Computed values

- RbKH2I4 [I422], I422 ordering, 100% unlike pairs: MACE-MPA-0 (machine-learned potential) volume 38 Å³/atom
- Au8In3 [C2/m]: r²SCAN absorption of a small sphere in water (400 to 700 nm) 18 μm²/μm³, absorption of a small sphere in water (700 to 1350 nm) 2.4 μm²/μm³
- TiSiO4 [P21/c], (010) surface, 8.8 Å film: LAK surface ionization energy 8.2 eV
- ScHfCu6 [Pmm2]: r²SCAN field gradient Vzz (Sc) 1.56 ×10²¹ V/m², field gradient's asymmetry (Sc) 0.22, quadrupole coupling size (Sc) 8.29 MHz, highest NQR line (Sc) 1.77 MHz, field gradient Vzz (Hf) 9.85 ×10²¹ V/m², field gradient's asymmetry (Hf) 0.57
- BaRhAuP [P4/nmm]: r²SCAN wavelength (dip in reflectance) 400 nm, reflectance (dip in reflectance) 32 %
- MnRhPtAl [I-4m2]: r²SCAN (remark: metallic, and in good metals electrons carry most of the heat) bulk over shear modulus 2.32, longitudinal sound speed 5.27 km/s, transverse sound speed 2.76 km/s, mean sound speed 3.09 km/s, Debye temperature 381 K, minimum lattice thermal conductivity 1.0 W/(m K)
- Ba3Zr2O7 [I4/mmm]: r²SCAN net moment 0.0 μB/atom
- Pd4NiCuSn2 [Pmmm], [010], [001] shear strain component = +4.5%: HISS density of states within about 0.2 eV of the Fermi level 0.305 states/eV per atom, energy relative to the unstrained cell 6.524 meV/atom, shear stress 3.069 GPa
- Ni2Cu8Al [I4/mmm], spin-orbit: if heavy: r²SCAN phonon-limited resistivity at 300 K along the best direction in r2SCAN, with any correction for spin-orbit coupling 2.67 μΩ cm, ratio of the highest to the lowest resistivity by direction in r2SCAN, with any correction for spin-orbit coupling 1.04, phonon-limited resistivity at 77 K by Ziman's formula in r2SCAN, with any correction for spin-orbit coupling 0.38 μΩ cm, rise of the phonon-limited resistivity with temperature at 300 K in r2SCAN, with any correction for spin-orbit coupling 0.370 % per K, Drude lifetime of the electrons at 300 K in r2SCAN, with any correction for spin-orbit coupling 33.1 fs, plasma energy in r2SCAN, with any correction for spin-orbit coupling 7.34 eV
- Rh3PdGa2 [Pmc2_1]: r²SCAN interband ε2 (0.5 eV) 90, interband ε2 (0.75 eV) 72, interband ε2 (1 eV) 56, interband ε2 (1.25 eV) 46, interband ε2 (1.5 eV) 39, interband ε2 (2 eV) 26
- Ti3Ni2Ga3 [P-62m]: r²SCAN interband ε2 (3 eV) 14, interband ε2 (5 eV) 12
- CuMg2V2O8 [P2_1/c]: r²SCAN energy of formation -2.5 eV/atom
- La3NiSi3 [C2/m]: r²SCAN states at the Fermi level 0.43 per eV per atom
- FeAl(BO3)2 [R-3]: r²SCAN+U shifted to the HSE06 gap refractive index at 589 nm (across c) 1.94, refractive index at 589 nm (along c) 1.87
- La2RhTl8 [P4/mmm]: r²SCAN electrons per atom (filled shells, La 5d) 2.3, band centre from the Fermi level (filled shells, La 5d) -2.23 eV, electrons per atom (filled shells, La 4f) 0.1, band centre from the Fermi level (filled shells, La 4f) -1.29 eV, electrons per atom (filled shells, Rh 4d) 8.4, band centre from the Fermi level (filled shells, Rh 4d) -1.93 eV
- NaLiV2S4 [P-3m1]: rVV10 elastic Debye temperature 517.5 K